Simulation summary

Within r2SCAN+rVV10, the 121Sb Mössbauer parameters of Ba8SbAs3Br4 in R-3m is found to have a Sb Mössbauer isomer shift with respect to InSb of 1.17 mm/s, a Sb Mössbauer quadrupole coupling constant e²qQ of -2.28 mm/s, a Vzz(Sb) of 5.20 ×10²¹ V/m² and an EFG asymmetry parameter η at the Sb site of 0.00. CdCo2F6 in P-31m (at 300 K) was studied in r2SCAN+U, where its frequency at which the normalised accumulated lattice thermal conductivity for 100 nm crystallites reaches 50% equals 68 1/cm and its frequency at which the normalised accumulated lattice thermal conductivity for 100 nm crystallites reaches 90% equals 190 1/cm. Within HSE06 + spin-orbit coupling, hole-type charge carriers in Ba6ZrS8 in Fm-3m is found to have a Seebeck coefficient α for a doping density of 1e+18/cm³ at 600 K of 753 μV/K, a Seebeck coefficient α for a doping density of 1e+19/cm³ at 600 K of 555 μV/K, a Seebeck coefficient α for a doping density of 1e+20/cm³ at 600 K of 358 μV/K and a Seebeck coefficient α for a doping density of 1e+21/cm³ at 600 K of 168 μV/K. Within r2SCAN, La2RhIrP2O2 in P-4m2 is found to have a net spin moment of 0.00 μB/atom.